formula  symmetry  functional  result
rhombohedral PdB2SiO6  R-3, rhombohedral  GAM  conventional cell volume (hexagonal axes) 278.8 Å³; number of atoms in the cell 30
orthorhombic Al12Hf35N25 (aluminum hafnium nitride)  Amm2, orthorhombic  DFT-r2SCAN  cell volume V (Z = 2) 1979 Å³
orthorhombic ScPdAs (scandium palladium arsenide)  Pnma, orthorhombic  DFT-r2SCAN  unit cell volume (Z = 4) 205.0 Å³
trigonal CaBe2As2 (calcium beryllium arsenide)  P-3m1, trigonal  PET-OMat-S+D3(BJ) (machine-learned potential)  conventional cell volume (Z = 1) 85.41 Å³; volume per atom 17.08 Å³
orthorhombic NbZr2Ru4Ge2Si2  Immm, orthorhombic  PET-OMAD-S (machine-learned potential)  conventional cell volume 340.2 Å³; number of atoms in the cell 22
Ag2CuBi  P3m1  DFT-PBE  conventional cell volume 82.25 Å³; number of atoms in the cell 4
orthorhombic intermetallic Y4PtGa3  Imm2, orthorhombic  DFT-PBEsol  cell volume V (Z = 2) 363.4 Å³; volume per atom 22.71 Å³
triclinic Hf2NbV5S12 (hafnium niobium vanadium sulfide)  P1, triclinic  DFT-HSE06  unit cell volume (Z = 1) 396.3 Å³
monoclinic Ag2CdHg3Al2S8  C2, monoclinic  DFT-r2SCAN  cell volume (32 atoms) 757.6 Å³
monoclinic Li2HgHF6  C2/m, monoclinic  PET-MAD-S 1.6 (machine-learned potential)  cell volume 214.8 Å³; number of atoms in the cell 20; volume per atom 10.74 Å³
orthorhombic HfW2NbSi4 (hafnium tungsten niobium silicide)  Pmm2, orthorhombic  DFT-r2SCAN  unit cell volume (8 atoms) 125.1 Å³
trigonal intermetallic Au2AgGa2  P-3m1, trigonal  DFT-r2SCAN  unit cell volume 93.45 Å³; number of formula units Z 1